Simulation summary

Ca-Rh-Al compound CaRhAl (No. 62), (101) slab by r2SCAN => specific surface energy 0.88 J m⁻²
lithium oxide (Li$_2$O$_2$) (No. 62), conduction electrons by r2SCAN + spin-orbit coupling => thermopower at 900 K for a doping level of 1e+18 cm⁻³ -841 uV/K, thermopower at 900 K for a doping level of 1e+19 cm⁻³ -643 uV/K, thermopower at 900 K for a doping level of 1e+20 cm⁻³ -444 uV/K, thermopower at 900 K for a doping level of 1e+21 cm⁻³ -246 uV/K
TlFeBr3 (Pnma) by r2SCAN+U+rVV10 => mean onsite force constant of the thallium atoms 25 N/m, mean onsite force constant of the iron atoms 77 N/m, mean onsite force constant of the bromine atoms 57 N/m
Na$_5$(CN$_2$)$_2$(N$_3$) (No. 139) by r2SCAN => ε$_s$ 6.8
Hf-Pd-Ga compound HfPd$_7$Ga$_2$ (No. 139) by r2SCAN => 4p-projected electron count per Ga site in the occupied bands 2.1, occupied Ga 4p band centre relative to E$_F$ -3.61 eV
barium mercury technetium fluoride (BaHg$_2$TcF$_8$) (No. 2) by r2SCAN => magnetization M 0.00 μB/atom
Sc-Ta-Rh compound Sc$_4$TaRh$_5$ (No. 123) by r2SCAN => 3d-projected electron count per Sc site in the occupied bands 1.8, occupied Sc 3d band centre relative to E$_F$ -2.75 eV, 5d-projected electron count per Ta site in the occupied bands 3.8, occupied Ta 5d band centre relative to E$_F$ -3.49 eV, 4d-projected electron count per Rh site in the occupied bands 8.4, occupied Rh 4d band centre relative to E$_F$ -3.13 eV
C$_8$H$_{12}$Cl$_3$N$_5$Os (No. 15) by r2SCAN+rVV10 => E$_{hull}$ 285 meV/atom, cohesive energy 4.51 eV per atom, density 2.47 g/cm^3, formation energy per atom including spin-orbit coupling -0.156 eV per atom
LiSrP (P-6m2), (11-20) surface, 6.4 Å film by LDA => CBM depth below vacuum 3.27 eV
Ag2FeTeO6 (P21/c) by r2SCAN+U => atomic volume 11.4 A^3/atom
BaAlSiH (No. 156) by r2SCAN => k²_max (thickness-shear mode) 0.7 %, largest effective transverse piezoelectric coefficient of a clamped film 0.37 C/m², largest energy harvesting figure of merit e$_{31}$,f²/ε 0.85 GPa
MgCd$_2$S$_2$Te (No. 156), +4.5% biaxial strain parallel to (0001) by PBEsol => frequency of the lowest Γ-point optical mode (negative values denote imaginary frequencies) 34.98 cm⁻¹